When calcium iron oxide (Ca3Fe2O7) (space group Cmc21) is calculated with r2SCAN+U, the E_hull is 0.0 meV per atom, the density of states at the Fermi level is 0.10 per eV per atom, the bare linear specific-heat coefficient γ_b is 2.8 mJ/(mol K²) and the mass per unit volume is 4.16 g/cc.
We ran r2SCAN+rVV10 on rubidium manganese uranium selenide (RbMnUSe3) (space group Cmcm) and found that its E_hull is 10 meV per atom, its cohesive energy is 4.47 eV atom⁻¹, its density of states at the Fermi level is 0.20 per eV per atom, its bare linear specific-heat coefficient γ_b is 2.88 mJ/(mol K²), its mass per unit volume is 5.87 g/cc and its formation energy with SOC is -1.395 eV atom⁻¹.
When strontium antimonide (SrSb2) (space group Pnma) is calculated with r2SCAN+rVV10, the E_hull is 0.0 meV per atom, the cohesive energy is 3.33 eV atom⁻¹, the density of states at the Fermi level is 0.13 per eV per atom, the bare linear specific-heat coefficient γ_b is 0.93 mJ/(mol K²), the mass per unit volume is 5.73 g/cc and the formation energy with SOC is -0.816 eV atom⁻¹.
We ran DFT-r2SCAN on Ca2AgZn6 (space group Fm-3m) and found that its E_hull is 117 meV per atom, its cohesive energy is 1.92 eV atom⁻¹, its density of states at the Fermi level is 0.52 per eV per atom, its bare linear specific-heat coefficient γ_b is 10.89 mJ/(mol K²) and its mass per unit volume is 5.47 g/cc.
When half-Heusler UPtSn is calculated with DFT-r2SCAN, the E_hull is 0.0 meV per atom, the cohesive energy is 5.57 eV atom⁻¹, the density of states at the Fermi level is 0.31 per eV per atom, the bare linear specific-heat coefficient γ_b is 2.22 mJ/(mol K²), the mass per unit volume is 12.38 g/cc and the formation energy with SOC is -0.789 eV atom⁻¹. In the lab, UPtSn (F-43m) shows a Sommerfeld coefficient of 11.01 mJ/(mol K²) (MgAgAs type, low-temperature C/T, lowest T or extrapolated to 0 K).
We ran DFT-r2SCAN on Nb4Ni2N (space group Fd-3m) and found that its E_hull is 0.0 meV per atom, its cohesive energy is 6.33 eV atom⁻¹, its density of states at the Fermi level is 0.58 per eV per atom, its bare linear specific-heat coefficient γ_b is 9.52 mJ/(mol K²) and its mass per unit volume is 8.59 g/cc.
We ran DFT-r2SCAN on intermetallic HfIrAl2 (space group Cmcm) and found that its E_hull is 73 meV per atom, its cohesive energy is 6.01 eV atom⁻¹, its density of states at the Fermi level is 0.40 per eV per atom, its bare linear specific-heat coefficient γ_b is 3.72 mJ/(mol K²), its mass per unit volume is 10.52 g/cc and its formation energy with SOC is -0.838 eV atom⁻¹.
When VFeB (space group Cmcm) is calculated with DFT-r2SCAN, the E_hull is 50 meV per atom, the cohesive energy is 5.74 eV atom⁻¹, the density of states at the Fermi level is 0.42 per eV per atom, the bare linear specific-heat coefficient γ_b is 2.97 mJ/(mol K²) and the mass per unit volume is 6.58 g/cc.
We ran DFT-r2SCAN on intermetallic SrMgGa4 (space group P6/mmm) and found that its E_hull is 63 meV per atom, its cohesive energy is 2.83 eV atom⁻¹, its density of states at the Fermi level is 0.37 per eV per atom, its bare linear specific-heat coefficient γ_b is 5.16 mJ/(mol K²) and its mass per unit volume is 5.12 g/cc.
We ran DFT-r2SCAN on intermetallic Mn2Pt9Ag (space group P4/mmm) and found that its E_hull is 20 meV per atom, its cohesive energy is 5.38 eV atom⁻¹, its density of states at the Fermi level is 0.82 per eV per atom, its bare linear specific-heat coefficient γ_b is 23.2 mJ/(mol K²), its mass per unit volume is 17.98 g/cc and its formation energy with SOC is -0.321 eV atom⁻¹.
When As1 Ba1 P1 Pd2 (space group I4/mmm) is calculated with DFT-r2SCAN, the E_hull is 15 meV per atom, the cohesive energy is 4.16 eV atom⁻¹, the density of states at the Fermi level is 0.32 per eV per atom, the bare linear specific-heat coefficient γ_b is 3.80 mJ/(mol K²) and the mass per unit volume is 7.37 g/cc.
When intermetallic Zr2Ga2Al (space group Fdd2) is calculated with DFT-r2SCAN, the E_hull is 0.0 meV per atom, the cohesive energy is 4.81 eV atom⁻¹, the density of states at the Fermi level is 0.52 per eV per atom, the bare linear specific-heat coefficient γ_b is 6.15 mJ/(mol K²) and the mass per unit volume is 6.41 g/cc.
When Bi2CrS4 (space group C2/m) is calculated with DFT-r2SCAN, the E_hull is 84 meV per atom, the cohesive energy is 3.39 eV atom⁻¹, the density of states at the Fermi level is 0.08 per eV per atom, the bare linear specific-heat coefficient γ_b is 1.26 mJ/(mol K²), the mass per unit volume is 6.04 g/cc and the formation energy with SOC is -0.469 eV atom⁻¹.
We ran r2SCAN+rVV10 on intermetallic Cs2InBi2 (space group C2/m) and found that its E_hull is 53 meV per atom, its cohesive energy is 2.31 eV atom⁻¹, its density of states at the Fermi level is 0.30 per eV per atom, its bare linear specific-heat coefficient γ_b is 3.55 mJ/(mol K²), its mass per unit volume is 6.25 g/cc and its formation energy with SOC is -0.481 eV atom⁻¹.
When LaRh4Bi (space group F-43m) is calculated with DFT-r2SCAN, the E_hull is 101 meV per atom, the cohesive energy is 5.02 eV atom⁻¹, the density of states at the Fermi level is 0.48 per eV per atom, the bare linear specific-heat coefficient γ_b is 6.78 mJ/(mol K²), the mass per unit volume is 11.46 g/cc and the formation energy with SOC is -0.318 eV atom⁻¹.
When intermetallic Ba8NiAg2 (space group C2/m) is calculated with r2SCAN+rVV10, the E_hull is 51 meV per atom, the cohesive energy is 2.68 eV atom⁻¹, the density of states at the Fermi level is 0.69 per eV per atom, the bare linear specific-heat coefficient γ_b is 17.9 mJ/(mol K²) and the mass per unit volume is 4.20 g/cc.